Calculated properties

Heusler DyPd₂In / DFT-PBEsol / cell volume V: 300.0 Å³ / number of atoms in the cell: 16
Rb4Pd2Se3S in Cm / hybrid DFT (HSE06) / volume of the unit cell: 581.0 Å³ / number of atoms in the cell: 20
thallium bismuth sulfide in R-3m, #166 / DFT (r2SCAN) / unit cell volume (hexagonal axes, 12 atoms): 327.6 Å³
Y₃ScSb₄ in Pm-3m, #221 / PET-OMAD-S (machine-learned potential) / cell volume V (Z = 1): 221.6 Å³
RbK₃Cu₄Se₄ in P-3m1, #164 / optB86b-vdW / volume of the unit cell (12 atoms): 293.2 Å³ / volume per atom: 24.43 Å³
Cd2HgBe2Te5 in R3m / TM / unit cell volume (hexagonal axes): 875.1 Å³ / number of formula units Z: 3 / volume per atom: 29.17 Å³
BaZnP2O7 in P-1 / revPBE+D3 / unit cell volume (22 atoms): 288.9 Å³
La₅YCl₆ in Cm, #8 / rVV10 / unit cell volume: 760.4 Å³ / number of atoms in the cell: 24
HfCuZn in P-62m, #189 / DFT-PBEsol / unit cell volume: 138.1 Å³ / number of formula units Z: 3
Y₂Sc₃InAl₂N₈ in Pm, #6 / PET-MAD-S 1.6 (machine-learned potential) / cell volume V: 184.4 Å³ / number of atoms in the cell: 16 / volume per atom: 11.52 Å³
Y₂AlN₃ in Immm, #71 / DFT (LDA) / unit cell volume (Z = 2): 146.7 Å³
Hf₄ZrVN₄ in Cm, #8 / hybrid DFT (HSE06) / unit cell volume: 266.2 Å³ / number of formula units Z: 2
W₇Ta in C2/m, #12 / DFT-PBE / volume of the conventional unit cell (16 atoms): 261.3 Å³
wurtz-stannite Ag₂CdSiS₄ / DFT-PBEsol / cell volume V (Z = 2): 344.0 Å³
LaYSe₃ in Cmcm, #63 / r²SCAN+rVV10 / unit cell volume: 547.8 Å³ / number of formula units Z: 4 / volume per atom: 27.39 Å³
TiCoCuAl in P4mm / DFT-PBEsol / cell volume V (Z = 1): 50.59 Å³ / volume per atom: 12.65 Å³
Ti₆MnAl₃ in P2₁/m, #11 / DFT (r2SCAN) / cell volume (Z = 2): 326.2 Å³
lithium iron(III) oxide in P4₁2₁2, #92 / r²SCAN+U / unit cell volume (16 atoms): 184.3 Å³ / volume per atom: 11.52 Å³
CaRu₂SO₅ in Cm, #8 / SevenNet-0 (machine-learned potential) / unit cell volume: 249.7 Å³ / number of formula units Z: 2 / volume per atom: 13.87 Å³
CaCd₂S₃ in Imm2, #44 / r²SCAN+rVV10 / cell volume V (Z = 2): 321.8 Å³
ordered Cd₀.₂₅Zn₀.₇₅O in Cm, #8 / DFT-PBEsol / volume of the unit cell (16 atoms): 205.9 Å³
Pd₃Zn₂Al in Cmmm, #65 / PET-OMat-S (machine-learned potential) / cell volume V: 174.2 Å³ / number of formula units Z: 2
ScAuGa in P-62m, #189 / DFT (r2SCAN) / cell volume: 163.8 Å³ / number of atoms in the cell: 9
InSbTe3 in P21/m / r²SCAN+rVV10 / unit cell volume: 657.6 Å³ / number of atoms in the cell: 20
Sr4Hf4Pb4BiAs in P1 / PET-OMAD-S (machine-learned potential) / cell volume V: 393.7 Å³ / number of atoms in the cell: 14
zincblende boron phosphide in F-43m, #216 / WC / cell volume V: 92.57 Å³ / number of formula units Z: 4 / volume per atom: 11.57 Å³
ordered InP₀.₅As₀.₅ in R-3m, #166 / GFN1-xTB (tight binding) / unit cell volume (hexagonal axes, 12 atoms): 235.4 Å³
InGaO3 in Cm / SevenNet-l3i5 (machine-learned potential) / volume of the unit cell (20 atoms): 249.6 Å³
NaZn4As3 in R-3m / DFT (r2SCAN) / unit-cell volume (hexagonal axes, Z = 3): 484.8 Å³ / volume per atom: 20.20 Å³
HfTi3Si4 in Pm / DFT-PBEsol / cell volume (8 atoms): 120.7 Å³
W₃MoS₄Te₄ in Pm, #6 / PBE+D3(BJ) / volume of the unit cell: 255.8 Å³ / number of formula units Z: 1
iron chromium sulfide in C2/m, #12 / DFT (r2SCAN) / unit cell volume: 235.9 Å³ / number of formula units Z: 2